DFT results

## NiCa2O3F (P4/nmm)
DFT-LDA results
density of states within about 0.4 eV of the Fermi level: 0.325 states/eV per atom
spin polarisation near the Fermi level: 7.14 %
largest spin moment on one atom: 0.604 μB

## NpKH2Cl8 (P-1)
r²SCAN+rVV10 results
electron mass within layers: 35 m_e
electron density of states mass: 16 m_e
effective density of conduction states at 300 K: 1.5e+21 per cm³
distance to the next conduction band of its spin: 0.03 eV
hole mass: 47 m_e
hole density of states mass: 13 m_e

## Pt-In compound Pt2In3 (P-3m1), point defect Ge_Pt, on 1 of 12 sublattice sites
r²SCAN results
lattice constant a: 4.586 Å
lattice constant c: 5.611 Å
mean distance from the doped site to its 11 nearest neighbours: 3.031 Å
change in volume per atom: 1.583 %

## cerium molybdenum fluoride (CeMoF6) (P312)
r²SCAN+U results
energy above hull: 80 meV/atom
density: 4.38 g/cm³

## Ti8Nb4Ge8H (Pm), no spin
r²SCAN results
energy of formation: -0.7 eV/atom

## Li2CeMnS4 (Imma)
r²SCAN results
distance to the next valence band of its spin: 0.00 eV

## Sr4PdO6 (R-3c), at 300 K
r²SCAN results
lattice thermal conductivity: 3.8 W/(m K)
isotopically pure lattice thermal conductivity: 3.8 W/(m K)
lattice thermal conductivity in 100 nm grains: 2.9 W/(m K)
lattice thermal diffusivity: 1.6 mm²/s
isochoric heat capacity: 2.36 MJ/(m³ K)
heat capacity weighted anharmonic linewidth percent of frequency: 1.9

## MnSbTe3 (Pnma)
HSE results
calculated band gap: 0.0 eV

## Cs2PoBr6 (Fm-3m)
r²SCAN+rVV10 results
electrons per atom (filled shells, Cs 5p): 6.0
band centre from the valence band top (filled shells, Cs 5p): -6.58 eV
electrons per atom (filled shells, Po 6p): 2.7
electrons per atom (filled shells, Br 4p): 5.5
band centre from the valence band top (filled shells, Br 4p): -1.20 eV

## Ga3CuAs2Se2 (P-4m2), temp. 600 K
r²SCAN results
lattice thermal conductivity (a): 5.5 W/(m K)
lattice thermal conductivity (b): 5.5 W/(m K)
lattice thermal conductivity (c): 3.3 W/(m K)

## BaAu2SnSe2S2 (C2)
HSE results
calculated band gap: 1.8 eV

## lanthanum bismuth tin oxide (LaBiSnO6) (P-31c), temp. 300 K
r²SCAN results
frequency below which heat is carried in 100 nm grains (50%): 69 cm-1
frequency below which heat is carried in 100 nm grains (90%): 245 cm-1

## Cs2PaUSe6 (Fm-3m)
r²SCAN+rVV10 results
electron density of states mass: 2.9 m_e
effective density of conduction states at 300 K: 1.2e+20 per cm³
distance to the next conduction band of its spin: 0.02 eV
hole mass: 0.50 m_e
hole density of states mass: 2.4 m_e
effective density of valence states at 300 K: 9.6e+19 per cm³

## La-Y-Sc-Zn compound LaYScZn (P4mm)
r²SCAN results
bulk modulus: 46 GPa

## barium lanthanum molybdenum oxide (Ba2LaMoO6) (C2/m)
r²SCAN+U results
field gradient Vzz (Ba): -8.00 ×10²¹ V/m²
field gradient's asymmetry (Ba): 0.64
quadrupole coupling size (Ba): 45.7 MHz
highest NQR line (Ba): 24.4 MHz
field gradient Vzz (La): 5.83 ×10²¹ V/m²
field gradient's asymmetry (La): 0.01

## CdAgCuGeTe4 (I-4)
HISS results
hole mass (harmonic mean over directions): 0.207 m_e

## Zr3Ge3Ta2C2 (Fmmm)
r²SCAN+SOC results
calculated band gap: 0.0 eV

## lutetium hafnium oxide (Lu4Hf3O12) (P-1)
r²SCAN results
rms displacement along one axis at 298 K (Lu): 0.062 Å
rms displacement along one axis at 298 K (Hf): 0.059 Å
rms displacement along one axis at 298 K (O): 0.075 Å

## Ca2VO4Cl (Pbcm), Ca on V's site, in the growth that favours it most
r²SCAN with HSE06 band edges results
formation energy with Fermi level at valence band top (charge -3): 13.47 eV

## osmium cadmium hydride (OsCd2H6) (Fm-3m)
r²SCAN results
electron density of states mass: 1.5 m_e
effective density of conduction states at 300 K: 4.6e+19 per cm³
distance to the next conduction band: 1.69 eV
hole mass: 3.7 m_e
hole density of states mass: 26 m_e
effective density of valence states at 300 K: 3.4e+21 per cm³

## BeCu2SnSe4 (I-4)
DFT-LDA results
energy of formation: -0.4 eV/atom

## ordered AgAlSe1.5S0.5 (C2), point defect Ni_Al
r²SCAN, against HSE06's band edges results
defect's acceptor level, above the valence-band top: 1.07 eV
defect's deepest level, from the nearer band edge: 1.07 eV

## ordered W0.75Mo0.25N (Fmm2)
r²SCAN results
density: 14.28 g/cm³
mean distance to the nearest neighbour: 2.177 Å
lattice constant a: 5.723 Å
lattice constant b: 11.53 Å
lattice constant c: 9.921 Å

## K5H4F (R-3m), +2.4% shear strain between [0001] and [11-20]
SevenNet-0 (machine-learned potential) results
remark: without LO-TO splitting
top optical phonon: 687 cm-1

## Ca-Co-Sn compound Ca2CoSn8 (P4/mmm)
r²SCAN results
volume: 25 Å³/atom

## Hf2Si (P-62m)
r²SCAN results
volume: 19 Å³/atom

## Ga3O3N (R-3m)
HSE results
calculated band gap: 3.4 eV

## AgGaSi2AsP3 (P1), temperature: 300, grain: 50
Boltzmann equation in PET-MAD, on a structure that the potential relaxed and DFT didn't results
mean lattice thermal conductivity at 300 K by the Boltzmann equation in a learned potential: 8.29 W/(m K)
mean lattice thermal conductivity with one isotope of each element at 300 K by the Boltzmann equation in a learned potential: 8.38 W/(m K)
mean width of the phonons, as a share of their frequency, at 300 K by the Boltzmann equation in a learned potential: 0.97 %
share of the lattice thermal conductivity that is tunnelling between modes at 300 K by the Boltzmann equation in a learned potential: 0.82 %
share of the heat-carrying phonons' scattering that is by four-phonon collisions at 300 K by the Boltzmann equation in a learned potential: 7.2 %
free path beyond which half of the heat is carried at 300 K by the Boltzmann equation in a learned potential: 153.6 nm

## ordered Ge0.25Si0.75 (Pmmn)
GFN1-xTB (tight binding) results
volume: 23 Å³/atom

## ordered Mg0.5Cd0.5Se0.5S0.5 (R3m)
r²SCAN+rVV10 results
shear modulus: 16.9 GPa
Young's modulus: 46.1 GPa
Poisson ratio: 0.36
density: 4.05 g/cm³
hydrostatic bulk modulus: 55.9 GPa
universal anisotropy index: 1.4

## potassium manganese chromium chloride (KMnCrCl5) (C2/c)
r²SCAN+U+rVV10 results
energy of formation: -1.7 eV/atom

## ScInO3 (R-3), Sc vacancy
HSE results
transition level above valence band (-1/-3): 1.84 eV
transition level below conduction band (-1/-3): 3.04 eV